Crystal  Symmetry  Theory  Result
tetragonal InFeHf₂  P4/mmm, No. 123  r²SCAN  density of states at the Fermi energy including spin-orbit interaction 0.35 per eV per atom
trigonal Zn₂Au₂MgSc  P3̄m1, No. 164  r²SCAN  density of states at the Fermi energy including spin-orbit interaction 0.45 per eV per atom
orthorhombic SnRh₂Si  Pmmn, No. 59  r²SCAN  density of states at the Fermi energy including spin-orbit interaction 0.29 per eV per atom
monoclinic Sn₃Ta₂Sc₄C₃  C2/c, No. 15  r²SCAN  density of states at the Fermi energy including spin-orbit interaction 0.35 per eV per atom
rhombohedral PtFe₃Li₂O₈  R3̄m, No. 166  r2SCAN+U  density of states at the Fermi energy including spin-orbit interaction 0.20 per eV per atom
Tb5Au2Bi  I4/mcm  r²SCAN  density of states at the Fermi energy including spin-orbit interaction 0.84 per eV per atom
monoclinic Pu₂ThNa₃Se₆  C2/m, No. 12  r2SCAN+rVV10  density of states at the Fermi energy including spin-orbit interaction 0.68 per eV per atom
monoclinic CdK₂Sb₂  C2/m, No. 12  r2SCAN+rVV10  density of states at the Fermi energy including spin-orbit interaction 0.04 per eV per atom
monoclinic Ti₅TlSe₈  C2/m, No. 12  r²SCAN  density of states at the Fermi energy including spin-orbit interaction 0.36 per eV per atom
Mg5Pt6Sn  Cmmm  r²SCAN  density of states at the Fermi energy including spin-orbit interaction 0.21 per eV per atom
LaPt5Ga2  Immm  r²SCAN  density of states at the Fermi energy including spin-orbit interaction 0.42 per eV per atom
hexagonal Sn₃RhNi₂Sc₃  P6̄2m, No. 189  r²SCAN  density of states at the Fermi energy including spin-orbit interaction 0.35 per eV per atom
cubic In₁₂AuLa₄  Im3̄m, No. 229  r²SCAN  density of states at the Fermi energy including spin-orbit interaction 0.44 per eV per atom
SrCaPd2Sn4  Amm2  r²SCAN  density of states at the Fermi energy including spin-orbit interaction 0.32 per eV per atom
tetragonal PtY₄  I4̄2d, No. 122  r²SCAN  density of states at the Fermi energy including spin-orbit interaction 0.98 per eV per atom; SOC-corrected cohesive energy 4.82 eV atom⁻¹
tetragonal Al₅IrZr  P4/mmm, No. 123  r²SCAN  density of states at the Fermi energy including spin-orbit interaction 0.33 per eV per atom; SOC-corrected cohesive energy 4.96 eV atom⁻¹